Simulation summary

formula, space group, system, method, result
Cl6Na2Pt, P21/c, element: Na, "a learned potential, harmonic, on a structure that the potential relaxed and DFT didn't", "first phononic band gap edge ratio from a machine-learned interatomic potential (upper/lower, 1 when there is no gap) 1.52; zero-point energy from a machine-learned potential 32.7 meV atom⁻¹; vibrational entropy at 298 K from a machine-learning potential 313.2 J/(mol K); sodium phonon band centre from a machine-learned interatomic potential 125 cm⁻¹; MLIP-predicted per-axis RMS thermal displacement of Na atoms at 298 K 0.192 Å"
LaIrBeH2, P63/mmc, element: H, "PET-MAD, harmonic (on a structure that the potential relaxed and DFT didn't)", "first phononic band gap edge ratio from a machine-learned interatomic potential (upper/lower, 1 when there is no gap) 2.19; zero-point energy from a machine-learned potential 108.6 meV atom⁻¹; vibrational entropy at 298 K from a machine-learning potential 110.5 J/(mol K); harmonic vibrational heat capacity at T = 298 K using a machine-learning force field (MLFF) 77.0 J/(mol K); hydrogen phonon band centre from a machine-learned interatomic potential 1180 cm⁻¹; MLIP-predicted per-axis RMS thermal displacement of H atoms at 298 K 0.148 Å"